Simulation summary

Compound, Space group, Theory, Result
La₂AgC, "R-3m, no. 166", HSE06 hybrid DFT, unit cell volume (hexagonal axes) 302.5 Å³; number of atoms in the cell 12
LaTiNbO₆, "P3, no. 143", r2SCAN meta-GGA, conventional cell volume 122.0 Å³; number of atoms in the cell 9
zinc-blende ZnS, -, DFT (PBEsol), unit cell volume (8 atoms) 153.6 Å³
LaCo2F7, P21, r²SCAN+U, cell volume V (80 atoms) 1026 Å³; volume per atom 12.83 Å³
NbAl₈, "I4/mmm, no. 139", HSE06 hybrid DFT, cell volume 292.8 Å³; number of formula units Z 2
CsBiBeTe3, P21/m, r²SCAN+rVV10, conventional cell volume 443.2 Å³; number of atoms in the cell 12
RbAgF₄, "I4/mcm, no. 140", r²SCAN+rVV10, conventional cell volume (24 atoms) 420.2 Å³; volume per atom 17.51 Å³
Mg₃ZnO₄, "Pm-3m, no. 221", PET-OMat-S+D3(BJ) (machine-learned potential), cell volume (8 atoms) 76.03 Å³
NaScS₂, "P-3m1, no. 164", PET-OMat-S+D3(BJ) (machine-learned potential), unit cell volume 78.73 Å³; number of atoms in the cell 4
KSnAs, "P6₃mc, no. 186", r²SCAN+rVV10, unit cell volume 188.1 Å³; number of formula units Z 2
ZrTaSi₂, "Pmc2₁, no. 26", HSE06 hybrid DFT, unit cell volume (Z = 2) 129.4 Å³
HgZnSeTe, "P3m1, no. 156", r2SCAN meta-GGA, volume of the unit cell (4 atoms) 115.6 Å³
Ba4CaPtIn2, Fmmm, r2SCAN meta-GGA, cell volume V 2570 Å³; number of formula units Z 8
Sr₈AuGa₂, "Cm, no. 8", r2SCAN meta-GGA, unit cell volume (22 atoms) 924.0 Å³; volume per atom 42.00 Å³
Zr₃FeN, "Cmcm, no. 63", r2SCAN meta-GGA, cell volume (20 atoms) 328.0 Å³
CuAuSn, "I4/mmm, no. 139", DFT-LDA, volume of the unit cell 207.6 Å³; number of formula units Z 4